Simulation summary

- YCuSnSe2S in Cmcm: DFT (r2SCAN) (remark: has imaginary modes) most imaginary phonon frequency -62 cm-1, highest phonon frequency 288 cm-1, highest longitudinal phonon frequency at gamma 287 cm-1